Compound & Symmetry & Theory & Result & lab value \\
\hline
K$_2$PbS$_2$O$_8$ & R-3m & HSE06+BSE & exciton binding energy (lowest direct state) 1.246 eV; energy of the first bright exciton 4.916 eV; n at 589 nm including e–h interaction 1.814 & refractive index 1.712 (palmierite, at 589 nm) \\
LaAlGe & P63/mmc & r2SCAN & shortest Al–Ge distance 2.47 angstrom; shortest La–Al distance 3.34 angstrom & - \\
C$_{14}$H$_{24}$Cl$_{12}$MnN$_8$Nb$_6$ & Fm-3m & r²SCAN+rVV10 & valence band effective density of states N$_v$ at 300 K 2.9e+20 per cm³; energy offset ΔE to the next same-spin valence band 0.00 eV; separation of the valence-band edges of the two spin channels 0.34 eV & - \\
SrScAg2 & P4/mmm & r2SCAN & ε$_2$ at 0.5 eV excluding the intraband (Drude) term 70; ε$_2$ at 0.75 eV excluding the intraband (Drude) term 28; ε$_2$ at 1 eV excluding the intraband (Drude) term 13; ε$_2$ at 1.25 eV excluding the intraband (Drude) term 12; ε$_2$ at 1.5 eV excluding the intraband (Drude) term 7.8; ε$_2$ at 2 eV excluding the intraband (Drude) term 8.8 & - \\
Ti$_3$In & I4/mmm & r2SCAN & C$_{abs}$/V of a small sphere in water (400–700 nm) 14 μm²/μm³; C$_{abs}$/V of a small sphere in water (700–1350 nm) 4.1 μm²/μm³ & - \\
LiLu(CO$_3$)$_2$ & R-3 & r2SCAN & magnitude of C$_Q$(Lu) 706 MHz; maximum lutetium nuclear quadrupole resonance (NQR) frequency 151 MHz; electric field gradient V$_{zz}$ at C 3.07 ×10²¹ V/m²; carbon electric field gradient (EFG) asymmetry parameter 0.00; electric field gradient V$_{zz}$ at O 12.2 ×10²¹ V/m²; oxygen electric field gradient (EFG) asymmetry parameter 0.92 & - \\
NaTlGa2Cl8 & #148 & r²SCAN+rVV10 & electron effective mass in the ab plane 0.86 m0; electron effective mass along c 3.4 m0 & - \\
half-Heusler LaPtBi & F-43m & r²SCAN+rVV10 & optical dielectric constant (real part, 633 nm) 4.0; imaginary permittivity ε″ at 633 nm 31 & - \\
tristrontium silicate & P4/ncc & a search for hops corrected in HSE06 (with a learned potential, which alone relaxed some or all structures) & copper interstitial migration energy along the most favorable pathway (HSE06) 0.487 eV & - \\
Ca$_2$MgRuO$_6$ & C2/m & r2SCAN & magnetic transition temperature (MFA) 264 K; paramagnetic Curie temperature θ$_p$ 264 K; magnon bandwidth 115 meV & - \\
Sc3HfZn8 & P3m1 & r2SCAN & Hf-projected spin moment magnitude from a calculation with spin-orbit coupling 0.57 μB; total m$_s$ (with SOC) 2.20 μB per formula unit & - \\
LaNi2Zn9 & I41/amd & r2SCAN & unscreened free-electron (Drude) plasma energy 3.12 eV; lowest unscreened intraband plasma energy over electric-field directions 2.98 eV; energy of the lowest plasmon mode 12.54 eV; negative of the ratio of the real to the imaginary part of the permittivity at 633 nm 0.18; solar absorptance at zero transmittance 35 %; visible light transmittance of a 10 nm film 18 % & - \\